TaRh₃Ge₃ [Pnma, no. 62]; DFT (r2SCAN); unit-cell volume (28 atoms): 430.6 Å³; volume per atom: 15.38 Å³
Mg₁₁Ga₁₈S₃₆ [P1, no. 1]; hybrid DFT (HSE06); unit-cell volume (Z = 1): 1531 Å³
Pb₃STe₂ [P3̄m1, no. 164]; DFT (PBEsol); unit-cell volume (Z = 1): 183.9 Å³; volume per atom: 30.65 Å³
zinc-blende TlP; HSE06+D3; unit-cell volume (Z = 4): 209.4 Å³
Sc₂FeIr [P4/mmm, no. 123]; MACE-MPA-0 (machine-learned potential); unit-cell volume: 64.61 Å³; number of formula units Z: 1
CSi₃ [P3m1, no. 156]; GFN1-xTB (tight binding); unit-cell volume: 65.13 Å³; number of atoms in the cell: 4
YTiGe [P4/nmm, no. 129]; DFT (r2SCAN); unit-cell volume (6 atoms): 126.0 Å³
TiNbSiC [P3̄m1, no. 164]; PET-OMat-S (machine-learned potential); unit-cell volume (8 atoms): 108.5 Å³
RuRhP [F4̄3m, no. 216]; DFT-LDA; unit-cell volume (Z = 4): 162.5 Å³; volume per atom: 13.54 Å³
Sn2SiO4 [P42/mbc]; r2SCAN+rVV10; unit-cell volume (28 atoms): 376.3 Å³
Tl₂HgNpBr₈ [P2/m, no. 10]; r2SCAN+U; unit-cell volume: 464.3 Å³; number of atoms in the cell: 12; volume per atom: 38.69 Å³
MgFe₂O₄ [R3m, no. 160]; DFT (PBE); unit-cell volume (hexagonal axes, Z = 6): 453.6 Å³